DFT results

1. TaNbC2 (R-3m): DFT-PBE unit cell volume (hexagonal axes, 12 atoms) 135.0 Å³
2. In4LiI5 (R-3m): DFT-PBEsol unit-cell volume (hexagonal axes) 1099 Å³, number of formula units Z 3, volume per atom 36.64 Å³
3. SnKS2 (R-3m): PET-OMAD-S (machine-learned potential) unit cell volume (hexagonal axes, Z = 3) 297.3 Å³, volume per atom 24.78 Å³
4. SnSi3O8 (C2): SevenNet-l3i5 (machine-learned potential) cell volume (24 atoms) 395.0 Å³
5. perovskite MgKF3: PET-MAD-S 1.6 (machine-learned potential) cell volume V (Z = 1) 62.82 Å³
6. PbCu2MgTe4 (I-42m): DFT-HSE06 cell volume (16 atoms) 494.8 Å³
7. orthorhombic K3SbS4: r2SCAN+rVV10 unit cell volume (Z = 4) 908.5 Å³
8. LuNbCo4 (F-43m): DFT-PBEsol unit cell volume (Z = 4) 309.1 Å³
9. ZnCd4STe4 (R3m): DFT-r2SCAN cell volume V (hexagonal axes, 30 atoms) 954.0 Å³
10. SnSi6C3Ge4 (R3m): DFT-r2SCAN conventional cell volume (hexagonal axes) 720.6 Å³, number of atoms in the cell 42
11. GaHf2O4 (Imm2): DFT-r2SCAN cell volume V 1865 Å³, number of atoms in the cell 154
12. Al4NiPt3 (R3): PET-OMat-S (machine-learned potential) unit cell volume (hexagonal axes) 342.7 Å³, number of atoms in the cell 24, volume per atom 14.28 Å³
13. TlLaSSe (R3m): DFT-r2SCAN volume of the unit cell (hexagonal axes, 12 atoms) 371.1 Å³, volume per atom 30.93 Å³
14. NbTaN2 (Cm): PET-OMat-S (machine-learned potential) unit-cell volume 176.5 Å³, number of atoms in the cell 16
15. WCrV (Fmm2): WC unit cell volume (Z = 4) 160.1 Å³, volume per atom 13.34 Å³
16. InKH2Se2 (Pm): DFT-PBEsol unit cell volume (6 atoms) 132.9 Å³
17. BaTiO3 (C2221): DFT-r2SCAN unit cell volume 547.6 Å³, number of atoms in the cell 40, volume per atom 13.69 Å³
18. InLa5 (Cmmm): DFT-r2SCAN unit cell volume (Z = 2) 409.7 Å³, volume per atom 34.14 Å³
19. delta′-Ti2N: DFT-PBEsol unit cell volume (12 atoms) 148.1 Å³
20. Au3InAg12 (Im-3m): DFT-PBEsol unit cell volume 542.0 Å³, number of formula units Z 2, volume per atom 16.94 Å³
21. ThCu2K2Te4 (C2/m): DFT-r2SCAN unit cell volume (Z = 2) 562.9 Å³, volume per atom 31.27 Å³
22. Zn2Cd3Se2Te3 (R3m): DFT-r2SCAN unit cell volume (hexagonal axes, 30 atoms) 898.6 Å³, volume per atom 29.95 Å³
23. CrCuTeSe (P3m1): r2SCAN+rVV10 unit cell volume 77.44 Å³, number of atoms in the cell 4
24. ilmenite-type LiTaO3 (R-3): DFT-HSE06 unit cell volume (hexagonal axes, 30 atoms) 337.8 Å³